Q: What does r2SCAN meta-GGA give for KMgP (space group P4/nmm)?
A: The Pugh's ratio B/G is 1.51, the vl is 5.48 km/s, the vt is 3.25 km/s, the mean sound speed is 3.60 km/s, the Debye temperature TD is 367 K and the lower limit of lattice thermal conductivity is 0.78 W/m·K.

Task: estimate the r2SCAN meta-GGA result for Ru2FeAl (space group Fm-3m) (remark: metallic, and in good metals electrons carry most of the heat).
Answer: Pugh's ratio B/G 1.78, vl 6.70 km/s, vt 3.79 km/s, mean sound speed 4.22 km/s, Debye temperature TD 533 K and lower limit of lattice thermal conductivity 1.4 W/m·K

Q: What does r2SCAN meta-GGA give for Mn3Pd4Sn (space group I4/mmm) (remark: metallic, and in good metals electrons carry most of the heat)?
A: The Pugh's ratio B/G is 2.56, the vl is 4.71 km/s, the vt is 2.39 km/s, the mean sound speed is 2.68 km/s, the Debye temperature TD is 319 K and the lower limit of lattice thermal conductivity is 0.85 W/m·K.

Q: What does r2SCAN meta-GGA give for Ca3Cu8 (space group Im-3m) (remark: metallic, and in good metals electrons carry most of the heat)?
A: The Pugh's ratio B/G is 2.21, the vl is 4.52 km/s, the vt is 2.40 km/s, the mean sound speed is 2.69 km/s, the Debye temperature TD is 313 K and the lower limit of lattice thermal conductivity is 0.79 W/m·K.

Task: estimate the r2SCAN meta-GGA result for FeB-type NdPt (remark: metallic, and in good metals electrons carry most of the heat).
Answer: Pugh's ratio B/G 3.21, vl 3.49 km/s, vt 1.64 km/s, mean sound speed 1.85 km/s, Debye temperature TD 190 K and lower limit of lattice thermal conductivity 0.45 W/m·K

Task: estimate the r2SCAN meta-GGA result for Sr2La2In3 (space group R-3m) (remark: metallic, and in good metals electrons carry most of the heat).
Answer: Pugh's ratio B/G 2.76, vl 2.99 km/s, vt 1.48 km/s, mean sound speed 1.66 km/s, Debye temperature TD 150 K and lower limit of lattice thermal conductivity 0.30 W/m·K

Task: estimate the r2SCAN meta-GGA result for ZnGeTeO6 (space group P312).
Answer: Pugh's ratio B/G 2.30, vl 6.26 km/s, vt 3.28 km/s, mean sound speed 3.67 km/s, Debye temperature TD 495 K and lower limit of lattice thermal conductivity 1.5 W/m·K

Q: What does r2SCAN meta-GGA give for Mg3Au4Zn2 (space group C2/m) (remark: metallic, and in good metals electrons carry most of the heat)?
A: The Pugh's ratio B/G is 3.84, the vl is 3.33 km/s, the vt is 1.47 km/s, the mean sound speed is 1.65 km/s, the Debye temperature TD is 192 K and the lower limit of lattice thermal conductivity is 0.53 W/m·K.

Q: What does r2SCAN+rVV10 give for Sr4SeS3 (space group Pm-3m)?
A: The Pugh's ratio B/G is 1.51, the vl is 5.03 km/s, the vt is 2.98 km/s, the mean sound speed is 3.31 km/s, the Debye temperature TD is 324 K and the lower limit of lattice thermal conductivity is 0.66 W/m·K.

Task: estimate the r2SCAN meta-GGA result for BaPtAg (space group P-6m2) (remark: metallic, and in good metals electrons carry most of the heat).
Answer: Pugh's ratio B/G 3.14, vl 3.01 km/s, vt 1.42 km/s, mean sound speed 1.60 km/s, Debye temperature TD 158 K and lower limit of lattice thermal conductivity 0.36 W/m·K

Q: What does r2SCAN meta-GGA give for cubic MoO3?
A: The Pugh's ratio B/G is 1.87, the vl is 9.51 km/s, the vt is 5.31 km/s, the mean sound speed is 5.91 km/s, the Debye temperature TD is 737 K and the lower limit of lattice thermal conductivity is 2.0 W/m·K.
Measurements on MoO3 (Pnma) find a Debye temperature of 340 K (calorimetric, specific heat).

Q: What does r2SCAN meta-GGA give for Y3BiO3 (space group C2/m)?
A: The Pugh's ratio B/G is 2.18, the vl is 5.03 km/s, the vt is 2.68 km/s, the mean sound speed is 2.99 km/s, the Debye temperature TD is 335 K and the lower limit of lattice thermal conductivity is 0.82 W/m·K.

Task: estimate the r2SCAN meta-GGA result for ZrFe4Rh (space group F-43m) (remark: metallic, and in good metals electrons carry most of the heat).
Answer: Pugh's ratio B/G 2.17, vl 5.77 km/s, vt 3.09 km/s, mean sound speed 3.45 km/s, Debye temperature TD 428 K and lower limit of lattice thermal conductivity 1.2 W/m·K

Task: estimate the r2SCAN meta-GGA result for MnPt9Ga2 (space group P4/mmm) (remark: metallic, and in good metals electrons carry most of the heat).
Answer: Pugh's ratio B/G 3.09, vl 4.31 km/s, vt 2.05 km/s, mean sound speed 2.31 km/s, Debye temperature TD 279 K and lower limit of lattice thermal conductivity 0.77 W/m·K

Q: What does r2SCAN meta-GGA give for Zr2Pd2Cu2InAl (space group P-4m2) (remark: metallic, and in good metals electrons carry most of the heat)?
A: The Pugh's ratio B/G is 3.31, the vl is 4.93 km/s, the vt is 2.29 km/s, the mean sound speed is 2.58 km/s, the Debye temperature TD is 302 K and the lower limit of lattice thermal conductivity is 0.82 W/m·K.

Task: estimate the r2SCAN+U result for VSiO3 (space group C2/c).
Answer: Pugh's ratio B/G 1.87, vl 7.96 km/s, vt 4.45 km/s, mean sound speed 4.95 km/s, Debye temperature TD 673 K and lower limit of lattice thermal conductivity 2.0 W/m·K